Computed values

Calculations on tetragonal Cu₄Be₁₀AuGa₅S₂₀ (#82) with r2SCAN meta-GGA yield a net magnetic moment of 0.00 μB/formula unit.
With revPBE, we obtain for cubic RuFeNiAl (#216) a net magnetic moment of 4.18 μB/formula unit.
With r2SCAN+U, we obtain for MgMn4O8 (C2/m) a net magnetic moment of 0.00 μB/formula unit.
Calculations on Fe2Se3 (R-3) with DFT-LDA (remark: another spin order may be lower) yield a net magnetic moment of 1.03 μB/formula unit.
With DFT (PBE), we obtain for tetragonal Co₂B (dicobalt boride) (#140) a net magnetic moment of 1.96 μB/formula unit.
With r2SCAN meta-GGA, we obtain for cubic HfTiMnRu (#216) (remark: doubtful) a net magnetic moment of 0.70 μB/formula unit.
Calculations on trigonal TiCo₆Ge₃Si₃ (#156) with r2SCAN meta-GGA (remark: another spin order may be lower) yield a net magnetic moment of 3.42 μB/formula unit.
Calculations on Y3Pd2Zn9 (Immm) with r2SCAN meta-GGA yield a net magnetic moment of 0.00 μB/formula unit.
Calculations on rhombohedral Y₂ScTiO₆ (#148) with r2SCAN meta-GGA (remark: another spin order may be lower) yield a net magnetic moment of 1.0 μB/formula unit.
With r2SCAN meta-GGA, we obtain for Ti3GeC2 (P63/mmc) a net magnetic moment of 0.00 μB/formula unit.
With r2SCAN meta-GGA, we obtain for tetragonal PtCd₃ (#139) a net magnetic moment of 0.00 μB/formula unit.
Calculations on hexagonal AuReN₂ (#187) with r2SCAN meta-GGA yield a net magnetic moment of 0.00 μB/formula unit.
With r2SCAN meta-GGA, we obtain for monoclinic Li₃NiFeO₅ (#5) (remark: the magnetic order is undecided) a net magnetic moment of 0.00 μB/formula unit.
With HSE06 hybrid DFT, we obtain for Cu4Pd2Co8NiPt (I4/mmm) (remark: another spin order may be lower) a net magnetic moment of 17.86 μB/formula unit.
Calculations on Ta2Pd3Se8 (Pbam) with r2SCAN meta-GGA yield a net magnetic moment of 0.00 μB/formula unit.
Calculations on orthorhombic Bi₄Ti₃O₁₂ (BIT) (#41) with r2SCAN meta-GGA yield a net magnetic moment of 0.00 μB/formula unit.
With r2SCAN meta-GGA, we obtain for hexagonal PtAu (#187) a net magnetic moment of 0.00 μB/formula unit.
Calculations on rhombohedral Ni₂CrSnO₆ (#146) with r2SCAN+U yield a net magnetic moment of 6.0 μB/formula unit.
Calculations on trigonal BaSrNb₄N₈ (#162) with r2SCAN meta-GGA yield a net magnetic moment of 0.00 μB/formula unit.
Calculations on tetragonal TiCo₄Ge₃ (#139) with BEEF-vdW (remark: another spin order may be lower) yield a net magnetic moment of 3.53 μB/formula unit.
With r2SCAN+rVV10, we obtain for orthorhombic CsNa₂Sb (#59) a net magnetic moment of 0.00 μB/formula unit.
Calculations on orthorhombic MgCr₂O₅ (#63) with r2SCAN+rVV10 (remark: another spin order may be lower) yield a net magnetic moment of 4.0 μB/formula unit.
With r2SCAN+U, we obtain for orthorhombic Cu₂ZnO₃ (#59) a net magnetic moment of 0.00 μB/formula unit.
Calculations on rhombohedral CrTiN₂ (#166) with DFT (PBEsol) yield a net magnetic moment of 2.0 μB/formula unit.
Calculations on cubic Tb₃Ni₆Al₂ (#229) with r2SCAN meta-GGA (remark: 4f moments left out) yield a net magnetic moment of 0.00 μB/formula unit.
With rev-vdW-DF2, we obtain for GeTe2 (P-3m1) a net magnetic moment of 0.00 μB/formula unit.
With r2SCAN+U+rVV10, we obtain for monoclinic TlTiCl₃ (#12) a net magnetic moment of 0.00 μB/formula unit.
Calculations on Ti2MnFeRuCu (Pmm2) with r2SCAN meta-GGA (remark: the magnetic order is undecided) yield a net magnetic moment of 0.94 μB/formula unit.
Calculations on CsNa2Pb2Cl7 (I4/mmm) with DFT (PBEsol) yield a net magnetic moment of 0.00 μB/formula unit.
With mBEEF, we obtain for orthorhombic Cu₂CrSe₄ (#40) (remark: another spin order may be lower) a net magnetic moment of 0.99 μB/formula unit.
Calculations on TiFeCl6 (R3) with optB88-vdW (remark: another spin order may be lower) yield a net magnetic moment of 4.0 μB/formula unit.
Calculations on tetragonal PtCo₂Pd (#99) with WC (remark: another spin order may be lower) yield a net magnetic moment of 4.09 μB/formula unit.